Calculated properties

ScCo3Ca6O12 in C2, no. 5 was studied in r²SCAN+U shifted to the HSE06 gap, where its long-wavelength index of refraction equals 2.09, its optical dielectric constant equals 4.36, its 589 nm refractive index equals 2.17, its long-wavelength birefringence equals 0.176, its 589 nm birefringence equals 0.235 and its Abbe no. equals 13.
AmNiAtO6 in P312, no. 149 was studied in r²SCAN+U, where its calculated band gap equals 0.0 eV.
the (11-22) NbRuSrBaO6 surface in P6_3/mmc, no. 194 was studied in DFT (r2SCAN), where its γ_surf equals 1.4 J m-2.
Within optB88-vdW, MoW4Nb3 in P4/mmm, no. 123 is found to have a volume of 17 Å³ per atom.
MnZnSrSe3 in Cmcm, no. 63 was studied in DFT (r2SCAN), where its formation energy relative to the convex hull equals 86 meV atom⁻¹, its cohesive energy per atom equals 3.65 eV/atom and its mass per unit volume equals 5.19 g cm⁻³.
AlPd5V in P4/mmm, no. 123 was studied in DFT (r2SCAN), where its V 3d contribution to N(EF) in states per eV per V atom equals 1.20, its Pd 4d contribution to N(EF) in states per eV per Pd atom equals 0.13 and its Al 3p contribution to N(EF) in states per eV per Al atom equals 0.19.
Within DFT (r2SCAN), MgTe6O13 in R-3, no. 148 is found to have an average Mg Bader charge of 1.78 e, an average Te Bader charge of 2.43 e and an average O Bader charge of -1.26 e.
Within DFT (r2SCAN), YSc5Rh4 in P4/mmm is found to have an imaginary part of the dielectric constant due to interband transitions at 0.5 eV of 109, an imaginary part of the dielectric constant due to interband transitions at 0.75 eV of 60, an imaginary part of the dielectric constant due to interband transitions at 1 eV of 37, an imaginary part of the dielectric constant due to interband transitions at 1.25 eV of 22, an imaginary part of the dielectric constant due to interband transitions at 1.5 eV of 15 and an imaginary part of the dielectric constant due to interband transitions at 2 eV of 11.
Within DFT (r2SCAN), Cu4PdCo3 in P4/mmm, no. 123 is found to have a shear modulus of 67 GPa and an elastic modulus (E) of 179 GPa.
Within DFT (r2SCAN), the (0001) surface of ZrBeB in P-6m2 is found to have a γ_surf of 2.9 J m-2.
Within DFT (r2SCAN), an electron trapped by its own lattice distortion in MgCu2O4 in I4_1/a, no. 88 (remark: no self-trapped carrier was found) is found to have a self-trapping energy of 0.00 eV.
Au3Ge2Sb2 in C2/m, no. 12 was studied in DFT (r2SCAN), where its C44 equals 9.4 GPa, its C55 equals 16.1 GPa, its C66 equals 21.4 GPa, its C15 equals 3.2 GPa, its C25 equals 8.2 GPa and its C35 equals 3.7 GPa.